Within AM05, Ag<sub>2</sub>Co<sub>6</sub>CuIrAl<sub>6</sub> (space group I4mm, #107) (remark: another spin order may be lower) is found to have a total spin moment of 7.93 μB per formula unit.
Np<sub>2</sub>Pt<sub>2</sub>Tl (space group P4/mbm, #127) was studied in DFT-LDA (remark: not the ground state), where its magnetic moment equals 7.20 μB per formula unit.
Within revTPSS, FeCoPt (space group Imm2) is found to have a net moment of 4.90 μB/formula unit.
Within MS2, MnNi2O4 (space group Fd-3m) (remark: another spin order may be lower) is found to have a magnetic moment of 7.0 μB per formula unit.
Ba3Bi4O12 (space group Im-3m) was studied in r2SCAN meta-GGA, where its total spin moment equals 0.00 μB per formula unit.
Within r2SCAN+rVV10, PdFe (space group Pm-3m, #221) (remark: not the ground state) is found to have a magnetic moment per formula unit of 3.60 μB.
Within r2SCAN meta-GGA, RbBiS<sub>2</sub> (space group C2/c, #15) is found to have a magnetic moment of 0.00 μB per formula unit.
Within HSEsol, Gd<sub>3</sub>S<sub>2</sub>F<sub>4</sub> (space group I4/mmm, #139) (remark: another spin order may be lower) is found to have a total spin moment per formula unit of 21.07 μB.
Zn<sub>2</sub>NiO<sub>3</sub> (space group P-3m1, #164) was studied in DFT-LDA, where its magnetic moment per formula unit equals 0.00 μB.
Within r2SCAN+rVV10, Ba<sub>24</sub>PbTh<sub>7</sub>S<sub>56</sub> (space group Amm2, #38) is found to have a net magnetic moment of 0.00 μB per formula unit.
Within r2SCAN+rVV10, AgAlSeS (space group I212121) is found to have a magnetic moment of 0.00 μB per formula unit.
Hf2TiIrO8 (space group C2/m) was studied in vdW-DF2 (remark: another spin order may be lower), where its magnetic moment equals 0.99 μB per formula unit.
Within r2SCAN meta-GGA, MoVSe<sub>4</sub> (space group P-6m2, #187) is found to have a magnetic moment of 0.97 μB/formula unit.
Within HSEsol, chalcopyrite AgGaS2 (space group I-42d) is found to have a magnetic moment of 0.00 μB per formula unit.
Within r2SCAN+rVV10, CuTe<sub>2</sub> (space group P-3m1, #164) is found to have a magnetic moment per formula unit of 0.00 μB.
Within r2SCAN meta-GGA, Zr<sub>3</sub>TiAl<sub>2</sub> (space group P-6m2, #187) is found to have a total spin moment per formula unit of 0.00 μB.
Within MS0, CrCuTe<sub>4</sub> (space group P2/m, #10) (remark: other calculations of this phase find no net moment) is found to have a magnetic moment of 2.90 μB per formula unit.
CaRuBi (space group P4/nmm) was studied in r2SCAN meta-GGA, where its magnetic moment equals 0.00 μB/formula unit.
Within rVV10, calcite-type FeBO<sub>3</sub> (space group R-3c, #167) (remark: in its own antiferromagnetic order) is found to have a total spin moment per formula unit of 0.00 μB.
Sc<sub>3</sub>As<sub>2</sub>Te (space group P-3m1, #164) was studied in DFT (PBEsol), where its total magnetic moment per formula unit equals 0.00 μB.
Within r2SCAN+rVV10, BaSn<sub>2</sub>TeSe<sub>2</sub> (space group P-3m1, #164) is found to have a total magnetic moment of 0.00 μB per formula unit.
YCo<sub>3</sub>Ti<sub>2</sub>N<sub>4</sub> (space group P1, #1) was studied in r2SCAN meta-GGA (remark: the magnetic order is undecided), where its magnetic moment equals 5.69 μB per formula unit.
MnCo<sub>2</sub>PtNi<sub>4</sub> (space group P4/mmm, #123) was studied in DFT (PBEsol) (remark: another spin order may be lower), where its magnetic moment equals 8.66 μB/formula unit.
Within r2SCAN meta-GGA, TaNbO4 (space group Pc) is found to have a magnetic moment of 0.00 μB/formula unit.